Crystal, Space group, Theory, Result
fluorite-type LuH2, -, PET-OMAD-S (machine-learned potential), volume of the unit cell (12 atoms) 122.8 Å³; volume per atom 10.23 Å³
wurtzite CdSe, -, DFT-HSE06, unit cell volume (Z = 2) 116.1 Å³
PdIn2Se4, P21/c, r2SCAN+rVV10, unit cell volume (14 atoms) 383.3 Å³
GaAl2Sb2As, P3m1, PBE+D4, unit-cell volume (Z = 1) 162.8 Å³
Ga4InAlAs6, "Cm, No. 8", SevenNet-0+D3(BJ) (machine-learned potential), volume of the unit cell 569.4 Å³; number of formula units Z 2
Ir6WTa, "P4/mmm, No. 123", PET-OMat-S (machine-learned potential), cell volume V 119.5 Å³; number of atoms in the cell 8; volume per atom 14.94 Å³
SnGePb4, P3m1, PET-MAD-S 1.6 (machine-learned potential), unit cell volume 223.5 Å³; number of formula units Z 1; volume per atom 37.26 Å³
NiBaCl6, "R-3m, No. 166", DFT-HSE06, volume of the unit cell (hexagonal axes) 621.0 Å³; number of formula units Z 3
ErSb2O4Cl, "P4/mmm, No. 123", DFT-PBEsol, unit-cell volume (Z = 1) 120.7 Å³; volume per atom 15.09 Å³
Th4C3O, Pm-3m, DFT-PBE, unit-cell volume (Z = 1) 148.5 Å³
ordered Sr0.5Ca0.5Si2, "I-4m2, No. 119", DFT (LDA), cell volume (12 atoms) 245.8 Å³; volume per atom 20.48 Å³
SnTi2O6, "C222, No. 21", SevenNet-l3i5 (machine-learned potential), unit cell volume 388.3 Å³; number of atoms in the cell 18
Lu2MgSiO6, "R-3, No. 148", MACE-MPA-0 (machine-learned potential), unit cell volume (hexagonal axes) 314.2 Å³; number of formula units Z 3
VGaO4, "Cmcm, No. 63", DFT-r2SCAN, unit cell volume (Z = 4) 274.8 Å³
MoPt, P-6m2, optPBE-vdW, volume of the conventional unit cell 31.36 Å³; number of atoms in the cell 2
Zr2BN, "Cmcm, No. 63", r2SCAN+rVV10, unit-cell volume 204.9 Å³; number of atoms in the cell 16